MACE-MPA-0 (machine-learned potential) run on LaNaO₆Ti₂ [Cmmm] finished: volume of the conventional unit cell (Z = 2) = 237.3 Å³
HISS run on AuCd4 [I4/mmm] (remark: doubtful: this method may have relaxed the cell to another structure than the given one) finished: unit cell volume (10 atoms) = 205.7 Å³
r²SCAN run on VMnCoGa [P-43m] finished: volume of the conventional unit cell (16 atoms) = 196.6 Å³
r²SCAN run on rutile O₂Ta finished: unit cell volume = 70.58 Å³, number of atoms in the cell = 6, volume per atom = 11.76 Å³
r²SCAN run on Fe3Co2Pt [P-3m1] finished: volume of the unit cell (6 atoms) = 74.56 Å³
HSE06 run on ordered Mg₀.₂₅Cd₀.₇₅Se [C2/m] finished: cell volume (16 atoms) = 358.3 Å³
r²SCAN run on Ge₃Ni₂Si₃Y₄ [P6/mmm] finished: volume of the conventional unit cell (24 atoms) = 456.5 Å³
LDA run on Mg₃S₄Zn [P-43m] finished: conventional cell volume = 168.8 Å³, number of formula units Z = 1, volume per atom = 21.10 Å³
LDA run on AlIn₄P₂Sb₃ [Imm2] finished: unit-cell volume = 581.7 Å³, number of formula units Z = 2
HSEsol run on ordered GeTe₀.₇₅Se₀.₂₅ [R3m] finished: unit-cell volume (hexagonal axes, 24 atoms) = 614.6 Å³
r²SCAN run on As₂Co₂Cs [P-3m1] finished: unit-cell volume (5 atoms) = 113.0 Å³
AM05 run on Si₂TiW [P4mm] finished: unit-cell volume = 56.20 Å³, number of formula units Z = 1, volume per atom = 14.05 Å³
PBEsol run on LaNiTi [Pnma] finished: unit cell volume (Z = 4) = 236.2 Å³, volume per atom = 19.69 Å³
HSE06 run on Ag₂CdPbS₂Se₂ [Fmm2] finished: conventional cell volume (32 atoms) = 869.6 Å³, volume per atom = 27.18 Å³
r²SCAN run on Cu₂HgPbS₂Te₂ [Fmm2] finished: cell volume V (Z = 4) = 848.2 Å³, volume per atom = 26.51 Å³
r²SCAN run on Al₂Ga₃Sc [P-3m1] finished: unit cell volume = 202.9 Å³, number of formula units Z = 2, volume per atom = 16.91 Å³
PBE run on BaSr2Sn3O9 [P-3m1] finished: volume of the conventional unit cell (15 atoms) = 217.2 Å³, volume per atom = 14.48 Å³
r2SCAN+SOC run on TiTaRuAl [Pmmm] finished: unit-cell volume (Z = 1) = 61.79 Å³
HSE06 run on PdSc₂Zr [P4/mmm] finished: cell volume = 83.79 Å³, number of atoms in the cell = 4, volume per atom = 20.95 Å³
r²SCAN run on Al₂As₅CuSi₂ [C2] finished: cell volume V = 857.2 Å³, number of atoms in the cell = 40
r2SCAN+U run on CuF₆NiTl [F-43m] finished: cell volume (36 atoms) = 484.9 Å³
MACE-MPA-0 (machine-learned potential) run on N₄NbTaZn [Imma] finished: volume of the unit cell = 337.8 Å³, number of atoms in the cell = 28
optPBE-vdW run on AsBi₂Ga₃ [P3m1] finished: unit cell volume (6 atoms) = 183.5 Å³
r2SCAN+D4 run on Cu2HfI6 [C2/m] finished: unit cell volume (Z = 2) = 636.8 Å³